We ran r2SCAN+rVV10 on Sr<sub>4</sub>SbSe<sub>2</sub> (Cmcm, orthorhombic) and found that its Sb 5s electron count per atom (filled states) is 1.8, its occupied Sb 5s band center relative to the Fermi level is -9.12 eV, its Sb 5p electron count per atom (filled states) is 4.9, its occupied Sb 5p band center relative to the Fermi level is -2.24 eV, its Se 4p electron count per atom (filled states) is 5.4 and its occupied Se 4p band center relative to the Fermi level is -4.06 eV.
We ran r²SCAN on ScNb<sub>2</sub>Al (P4/mmm, tetragonal) and found that its frequency of the lowest Γ-point optical mode (negative values denote imaginary frequencies) is 157.3 cm⁻¹.
When NaKSeS (P3m1) is calculated with r²SCAN, the atomic volume is 29.0 Å3/atom.
We ran r2SCAN+U on Ca<sub>2</sub>Mn<sub>3</sub>F<sub>10</sub> (R-3m, rhombohedral) and found that its largest atomic magnetic moment is 4.40 μB, its saturation magnetisation μ_0M_s is 0.00 T and its energetic preference for ferromagnetism over the lowest-lying alternative ordering is -4 meV per magnetic atom.
When RbNbH<sub>2</sub>Cl<sub>8</sub> (P-1, triclinic) is calculated with r2SCAN+rVV10, the electron effective mass at 4° from the a axis is 3.0 m0, the electron effective mass at 16° from the c axis is 6.1 m0 and the conduction-band effective mass 4° off the ac-plane normal is 20 m0.
When ScMn<sub>2</sub> (Fd-3m, cubic) is calculated with LDA (VWN) (remark: doubtful), the magnetic moment per atom is 0.00 μB/atom.
We ran SOGGA on a Co dopant on a Pd site in Sc<sub>2</sub>Pd (Fd-3m, cubic) (1 in 8) and found that its calculated energy gap between occupied and unoccupied states is 0.000 eV.
We ran r²SCAN on RbMg(SO<sub>4</sub>)<sub>2</sub> (P-3, trigonal) and found that its calculated energy gap is 0.00 eV.
When La<sub>2</sub>N<sub>2</sub>Te (C2/c, monoclinic) is calculated with r2SCAN+SOC, the valence-band spin splitting is 0.00 meV, the spin-splitting parameter α of the valence band is 0.00 eV Å, the spin-orbit-induced spin splitting in the conduction band is 0.00 meV and the coefficient α of the linear-in-k spin splitting in the conduction band is 0.00 eV Å.
We ran PBEsol on Au substituting for Ru (4-fold site) in MgRu6As4 (P-6m2) (1 in 18) and found that its energy of substitution is 0.60 eV.
When Ir(111) on Si-ended La2SiO5(010) (X1 oxyorthosilicate structure) is calculated with r2SCAN+rVV10 (remark: this method failed a lab check: a work of adhesion's change between two substrates), the work of separation is 1.10 J/m2, the interfacial work of adhesion (bounded above by 2γ of the metal) is 1.10 J/m2 and the Young's contact angle is 128 °.
When glassy (SnO<sub>2</sub>)<sub>0.71</sub>(MgO)<sub>0.29</sub> is calculated with r2SCAN+rVV10 (remark: a learned potential made the glass), the mass density (ρ) is 5.88 g cm⁻³.